Computed values

- Na17Li3H2(CH3)2(CN2)8 [P1]: a learned potential, harmonic, at constant volume, without any electrons' part, on a structure that the potential relaxed and DFT didn't constant-volume heat capacity CV at 298 K (MLIP, harmonic approximation) 923 J/(mol K)
- ScPtGaGe [Amm2]: r²SCAN energy above hull (E_hull) 70 meV atom⁻¹, energy of cohesion 4.94 eV atom⁻¹, D(EF) 0.40 per eV per atom, γ_band 3.76 mJ/(mol K²), crystallographic density Dx 9.38 g/cm³, spin-orbit-corrected formation energy per atom -0.829 eV atom⁻¹
- RhRuF6 [R-3]: r²SCAN heat capacity at 50 K and constant volume 22.4 J/(mol K), heat capacity at 100 K and constant volume 66.4 J/(mol K), heat capacity at 200 K and constant volume 129.6 J/(mol K), heat capacity at 298 K and constant volume 160.0 J/(mol K), heat capacity at 600 K and constant volume 188.0 J/(mol K), heat capacity at 1000 K and constant volume 195.2 J/(mol K)
- BaMoS3 [P21/m]: PET-MAD, harmonic, at constant volume, on a structure that the potential relaxed and DFT didn't constant-volume heat capacity CV at 298 K (MLIP, harmonic approximation) 112.0 J/(mol K)
- Hf4Rh12P [Im-3m]: r²SCAN energy above hull (E_hull) 0.0 meV atom⁻¹, energy of cohesion 6.38 eV atom⁻¹, D(EF) 0.74 per eV per atom, γ_band 29.6 mJ/(mol K²), crystallographic density Dx 12.84 g/cm³, spin-orbit-corrected formation energy per atom -0.846 eV atom⁻¹
- NbMo5 [Cmmm]: r²SCAN energy above hull (E_hull) 0.0 meV atom⁻¹, energy of cohesion 5.83 eV atom⁻¹, D(EF) 0.49 per eV per atom, γ_band 6.84 mJ/(mol K²), crystallographic density Dx 9.92 g/cm³
- Nb5Ga2Ge [I4/mcm]: r²SCAN energy above hull (E_hull) 32 meV atom⁻¹, energy of cohesion 5.66 eV atom⁻¹, D(EF) 0.72 per eV per atom, γ_band 13.60 mJ/(mol K²), crystallographic density Dx 8.37 g/cm³
- PdCuAl2 [Fm-3m]: PBEsol lowest zone-centre optic mode frequency (negative when imaginary) 119.5 cm⁻¹, linear CTE α_avg (300 K) 14.66 ppm/°C, Grüneisen coefficient at a temperature of 300 K 2.373, heat capacity at constant pressure (300 K) 95.24 J/(mol K), S at 298.15 K 127.48 J/(mol K)
- FeB-type HfSi [Pnma]: r²SCAN heat capacity at 50 K and constant volume 10.0 J/(mol K), heat capacity at 100 K and constant volume 23.6 J/(mol K), heat capacity at 200 K and constant volume 38.4 J/(mol K), heat capacity at 298 K and constant volume 44.0 J/(mol K), heat capacity at 600 K and constant volume 48.2 J/(mol K), heat capacity at 1000 K and constant volume 49.2 J/(mol K)
- LaCuAsP [I4/mmm]: r²SCAN energy above hull (E_hull) 0.0 meV atom⁻¹, energy of cohesion 4.55 eV atom⁻¹, D(EF) 0.19 per eV per atom, γ_band 1.84 mJ/(mol K²), crystallographic density Dx 6.46 g/cm³
- MgMnZn2N [P4/mmm], lattice fixed to that of MgMnNi2N: PBEsol+DMFT electronic specific heat coefficient 32.775 mJ/(mol K²)
- Th2RuSe [R-3m]: r2SCAN+rVV10 energy above hull (E_hull) 0.0 meV atom⁻¹, energy of cohesion 6.71 eV atom⁻¹, D(EF) 0.27 per eV per atom, γ_band 2.60 mJ/(mol K²), crystallographic density Dx 10.16 g/cm³, spin-orbit-corrected formation energy per atom -1.182 eV atom⁻¹
- Ag2CdSnTe4 [I-42m]: a learned potential, harmonic, at constant volume, without any electrons' part, on a structure that the potential relaxed and DFT didn't constant-volume heat capacity CV at 298 K (MLIP, harmonic approximation) 194.4 J/(mol K)
- Ba2HfTe2S2 [I4/mmm]: r2SCAN+rVV10 vibrational contribution to the entropy at 50 K 50.4 J/(mol K), vibrational contribution to the entropy at 100 K 126.7 J/(mol K), vibrational contribution to the entropy at 200 K 228.9 J/(mol K), vibrational contribution to the entropy at 298 K 294.7 J/(mol K), vibrational contribution to the entropy at 600 K 413.7 J/(mol K), vibrational contribution to the entropy at 1000 K 502.6 J/(mol K)
- Y2TeS2 [Immm]: r2SCAN+rVV10 heat capacity at 50 K and constant volume 38.5 J/(mol K), heat capacity at 100 K and constant volume 77.5 J/(mol K), heat capacity at 200 K and constant volume 108.0 J/(mol K), heat capacity at 298 K and constant volume 116.5 J/(mol K), heat capacity at 600 K and constant volume 122.5 J/(mol K), heat capacity at 1000 K and constant volume 124.0 J/(mol K)
- a-N42W41Si17: r²SCAN (remark: a learned potential made the glass) phonon entropy Sph (T = 300 K) 2.59 k_B per atom, zero point energy EZP 67.7 meV atom⁻¹
- Zr5Pt3 [P63/mcm]: r2SCAN, harmonic, at constant volume constant-volume heat capacity at 298 K (r2SCAN, harmonic approximation) 193.6 J/(mol K)
- CoIn8 [P-62m]: PBEsol+DMFT electronic specific heat coefficient 10.656 mJ/(mol K²)
- Pd2AgAuSb8 [I4/mmm]: PBEsol+DMFT electronic specific heat coefficient 12.47 mJ/(mol K²)
- PrRuSi [P4/nmm]: r²SCAN energy above hull (E_hull) 0.0 meV atom⁻¹, D(EF) 0.65 per eV per atom, γ_band 4.59 mJ/(mol K²), crystallographic density Dx 7.11 g/cm³
- Y2Co2O5 [P42/m]: PBEsol+DMFT electronic specific heat coefficient 70.047 mJ/(mol K²)
- MnCoSb [Fm-3m]: r²SCAN energy above hull (E_hull) 0.0 meV atom⁻¹, energy of cohesion 3.69 eV atom⁻¹, D(EF) 0.34 per eV per atom, γ_band 2.37 mJ/(mol K²), crystallographic density Dx 7.87 g/cm³, spin-orbit-corrected formation energy per atom -0.188 eV atom⁻¹
- Zn2PtO4 [P4322]: r²SCAN heat capacity at 50 K and constant volume 20.3 J/(mol K), heat capacity at 100 K and constant volume 54.6 J/(mol K), heat capacity at 200 K and constant volume 105.7 J/(mol K), heat capacity at 298 K and constant volume 133.7 J/(mol K), heat capacity at 600 K and constant volume 162.4 J/(mol K), heat capacity at 1000 K and constant volume 170.1 J/(mol K)
- Y3Mg3Pt2Al [P-62m]: r²SCAN energy above hull (E_hull) 68 meV atom⁻¹, energy of cohesion 4.34 eV atom⁻¹, D(EF) 0.74 per eV per atom, γ_band 15.57 mJ/(mol K²), crystallographic density Dx 6.35 g/cm³, spin-orbit-corrected formation energy per atom -0.723 eV atom⁻¹
- TiCuSn [P63mc]: r²SCAN heat capacity at 50 K and constant volume 21.9 J/(mol K), heat capacity at 100 K and constant volume 48.6 J/(mol K), heat capacity at 200 K and constant volume 66.3 J/(mol K), heat capacity at 298 K and constant volume 70.8 J/(mol K), heat capacity at 600 K and constant volume 73.8 J/(mol K), heat capacity at 1000 K and constant volume 74.4 J/(mol K)
- Li2Tl [Cmcm]: r2SCAN, harmonic upper bound over lower bound of the lowest forbidden phonon frequency range (DFT-r2SCAN, 1 if there is none) 1.32, zero-point energy (ZPE) calculated with r2SCAN 36.4 meV atom⁻¹, harmonic vibrational entropy at 298 K from r2SCAN 103.2 J/(mol K)
- CaNi3PdB [P6/mmm]: r²SCAN energy above hull (E_hull) 9 meV atom⁻¹, energy of cohesion 4.79 eV atom⁻¹, D(EF) 0.40 per eV per atom, γ_band 5.58 mJ/(mol K²), crystallographic density Dx 7.06 g/cm³
- Ti2VSi2 [P4/mbm]: PBEsol+DMFT electronic specific heat coefficient 7.750 mJ/(mol K²)
- Cs2HgSnTe4 [I-42m]: PET-OMAD-S (machine-learned potential) lowest zone-centre optic mode frequency (negative when imaginary) 30.58 cm⁻¹, linear CTE α_avg (300 K) 38.90 ppm/°C, linear thermal expansivity normal to the c-axis at 300 K 48.03 ppm/°C, αc at 300 K 20.64 ppm/°C, Grüneisen coefficient at a temperature of 300 K 1.606, heat capacity at constant pressure (300 K) 207.28 J/(mol K)
- Ag4S2F3 [C2/c]: r²SCAN energy above hull (E_hull) 15 meV atom⁻¹, energy of cohesion 3.04 eV atom⁻¹, D(EF) 0.26 per eV per atom, γ_band 5.49 mJ/(mol K²), crystallographic density Dx 6.38 g/cm³
- Pd2NiSi4 [C2/m]: PBEsol+DMFT electronic specific heat coefficient 5.551 mJ/(mol K²)
- Rh8AuB5 [C2/m]: r²SCAN energy above hull (E_hull) 62 meV atom⁻¹, energy of cohesion 5.84 eV atom⁻¹, D(EF) 0.45 per eV per atom, γ_band 14.7 mJ/(mol K²), crystallographic density Dx 10.76 g/cm³, spin-orbit-corrected formation energy per atom -0.273 eV atom⁻¹